Calculations on electrons in Ba2Nb6O15(TeO3)2 (C2/m) with r2SCAN+SOC yield a highest power factor over relaxation time (300 K) of 23 ×10¹⁰ W/(m K² s), a highest power factor over relaxation time (600 K) of 42 ×10¹⁰ W/(m K² s) and a highest power factor over relaxation time (900 K) of 55 ×10¹⁰ W/(m K² s).
Calculations on La3Mg4 (I4/mmm) with r²SCAN yield a plasma frequency of 4.15 eV, a rms Fermi velocity of 4.41 ×10⁵ m/s, a resistivity times mean free path of 13.8 ×10⁻¹⁶ Ω m², a lowest plasma frequency of 3.00 eV, a highest plasma frequency of 4.62 eV and a resistivity times mean free path along best axis of 11.1 ×10⁻¹⁶ Ω m².
With r²SCAN, we obtain for La4ScAg (P4/mmm) a nearest neighbours (La–Ag) of 3.29 Å and a nearest neighbours (La–Sc) of 3.55 Å.
Calculations on MnCo5Pt2 (I4/mmm) with r²SCAN yield a density of states within about 0.2 eV of the Fermi level of 0.535 states/eV per atom, a spin polarisation near the Fermi level of -46.68 % and a largest spin moment on one atom of 3.736 μB.
Calculations on NiAgZn4 (C2/m) with r²SCAN yield a unscreened plasma energy of free electrons of 7.10 eV, a least unscreened plasma energy over polarisations of 6.55 eV, a lowest plasmon of 11.96 eV, a plasmonic quality −ε1/ε2 at 633 nm of 0.27, a sunlight absorbed by an opaque piece of 30 % and a daylight through a 10 nm film of 23 %.
Calculations on Cs4CePm3S8 (R-3m) with r2SCAN+rVV10 shifted to the HSE06 gap yield a refractive index at 589 nm (across c) of 2.09 and a refractive index at 589 nm (along c) of 2.02.
With r2SCAN+rVV10 shifted to the HSE06 gap, we obtain for Cs2Mg2SbAs (P4mm) a calculated onset above band gap of 0.36 eV, an onset of direct absorption at 10 per μm of 2.73 eV, a direct absorption at 589 nm of 1.9 per μm and an efficiency of an ideal solar cell 0.5 μm thick by direct absorption of 20.3 %.
Calculations on tetragonal WSi2 with PBEsol+SOC yield a resistivity rise at 300 K of 0.41 % per K, a resistivity at 77 K of 1.1 μΩ cm, a resistivity of 8nm wire along best of three axes at 300 K of 25 μΩ cm, a current weighted mean free path at 300 K of 45 nm, a Drude lifetime at 300 K of 60 fs and an electronic thermal conductivity by Wiedemann Franz at 300 K of 66 W/(m K).
Calculations on Ti3W2NiCu3 (I4mm) with r²SCAN yield a root-mean-square Fermi velocity of 3.77 10⁵ m/s.
With r²SCAN, we obtain for DySe2 (P4/nmm) a permittivity at 633 nm (ε1) of 1.3 and a permittivity at 633 nm (ε2) of 1.9.
With PBEsol, we obtain for BeMg4SSe4 (R3m) a lowest optical phonon at the zone centre (negative if imaginary) of 31.93 cm⁻¹.
Calculations on the LaPdSiN(111) surface (P4/nmm) (Si-terminated, with LaN beneath) with r²SCAN yield an outer atoms move out from slab middle (Si) of -0.06 Å.
Calculations on ScSbO4 (P21/c) with MACE-MPA-0 (machine-learned potential) yield a lowest optical phonon at the zone centre (negative if imaginary) of 120.4 cm⁻¹.
Calculations on RaSe3 (P-421m) with r2SCAN+rVV10 yield an energy above hull of 0.0 meV/atom, a cohesive energy of 3.66 eV/atom, a density of 6.43 g/cm³ and a formation energy with spin-orbit coupling of -1.215 eV/atom.
Calculations on maricite-type AgMgVO4 with r²SCAN yield a calculated band gap of 2.64 eV.
Calculations on Mn2V3GaS8 (R-3m) with HSE06 (remark: not the ground state) yield a largest spin moment on one atom of 4.450 μB.